Calculated properties

- NaVO2F2 (space group P21), holes in the valence band: HSE06 + SOC thermoelectric power at 900 K and a carrier density of 1e+18 cm⁻³ 810 uV/K, thermoelectric power at 900 K and a carrier density of 1e+19 cm⁻³ 611 uV/K, thermoelectric power at 900 K and a carrier density of 1e+20 cm⁻³ 412 uV/K, thermoelectric power at 900 K and a carrier density of 1e+21 cm⁻³ 209 uV/K
- C6H2F4O2 (space group P21/c), (010) plane strained biaxially by +1%: rVV10 (remark: without LO-TO splitting) highest optical phonon frequency at Γ 3285 cm-1
- calcium yttrium silver selenide CaYAgSe3 (space group P21/m): r2SCAN effective mass of electrons 0.45 m0
- Cu2ZnSiTe2Se2 (space group Fmm2): r2SCAN maximum phonon frequency 381 cm-1, frequency of the uppermost LO branch as q → 0 381 cm-1, average phonon frequency 157 cm-1, Debye temperature from the mean phonon frequency 301 K, largest phonon band gap 142 cm-1, zero-point energy (ZPE) 29.2 meV per atom
- cubic Ti2C: LDA computed energy band gap 0.00 eV
- glassy 57ZnO·30SiO2·13GeO2: r2SCAN+rVV10 (remark: a learned potential made the glass) k_min(300 K) in the Cahill-Pohl model 0.96 W/(m K), Cahill-Pohl minimum thermal conductivity at high temperature 1.1 W/(m K), P-wave velocity VP 5.10 km/s, vT 2.71 km/s
- Ba3SrO4 (space group Cmmm), K on Ba's site, site 2a at 0 0 0, in the growth that favours it most: r2SCAN with HSE06 band edges (remark: further charges may be stable) formation energy E_f of the defect with charge +1 for a Fermi level at the top of the valence band 1.01 eV
- barium samarium indium selenide Ba2SmInSe5 (space group Cmc21): r2SCAN+rVV10 formation energy from the elements -1.94 eV atom⁻¹
- intermetallic La4Y3 (space group I4/mmm): r2SCAN reflectance at 450 nm 64 %, reflectance at 550 nm 61 %, reflectance at 633 nm 60 %, reflectance at 650 nm 61 %
- PdSi2 (space group C2/m): HSE06 computed energy band gap 0.00 eV
- ZrCuAgIn (space group F-43m): r2SCAN interband contribution to ε2 at 3 eV 11, interband contribution to ε2 at 5 eV 12
- Cr2AsSe (space group P-6m2): r2SCAN real dielectric function ε1(633 nm) 5.9, dielectric loss factor ε″ at 633 nm wavelength 8.1
- Ag3SbSe2S2 (space group C2), vanadium substitutional on antimony, defect formation energy minimized over growth conditions: r2SCAN+rVV10 with HSE06 band edges formation energy with the Fermi level at midgap 0.39 eV
- rubidium sodium iridium oxide Rb3NaIrO4 (space group C2/c): r2SCAN max. atomic-sphere spin moment ms 1.16 Bohr magnetons, mean spin splitting ⟨ΔEs⟩ of the filled bands (topmost 1 eV) 0.005 eV, avg. spin splitting (CBM to CBM + 1 eV) 0.008 eV, energy change from the most favourable altermagnetic order to the most favourable competing order 0.7 meV per magnetic atom
- B1 magnesium oxide (100) covered by cubic nickel monoaluminide (110): r2SCAN+rVV10 shortest distance across the interface 1.95 Å, interfacial dipole 1.93 eV
- amorphous Ga68In32 oxide: r2SCAN+rVV10 (remark: a learned potential made the glass) ion-clamped dielectric constant 3.90, ε_static 13.7
- Hf3GeC2 (space group P63/mmc): r2SCAN DOS at EF with SOC 0.25 per eV per atom
- intermetallic CsSnBi (space group P63mc): r2SCAN+rVV10 computed energy band gap 0.21 eV
- WSi7C8 (space group Pm), nitrogen substitutional on carbon (N_C) (site 2 of 8), substituted fraction x = 1/16: PBEsol mean density of states in a window of roughly ±0.4 eV centred on EF 0.190 states/eV per atom
- CsK2Al3Bi3H3 (space group R3): PBEsol average volume per atom 27.1 Å³ per atom
- calcium tantalum molybdenum oxide Ca2TaMoO6 (space group P21/c): r2SCAN+U bulk modulus B0 174 GPa
- intermetallic La2Pd2Bi (space group P4/mbm), (110) face, Pd termination above La2Pd2: r2SCAN+rVV10 work function Φ 3.85 eV
- intermetallic VFeCoNi (space group Pmmm): r2SCAN ratio of absorption cross-section to particle volume for a small sphere suspended in water at wavelengths of 400 to 700 nm 8.0 μm²/μm³, ratio of absorption cross-section to particle volume for a small sphere suspended in water at wavelengths of 700 to 1350 nm 2.5 μm²/μm³
- Tl2GeSe3 (space group P-1), nitrogen substitutional on selenium (N_Se), 2i site, fractional coordinates 0.22, 0.97, 0.49, growth regime where this defect forms most readily: r2SCAN+rVV10 with HSE06 band edges (remark: further charges may be stable) formation energy with the Fermi level at midgap 2.31 eV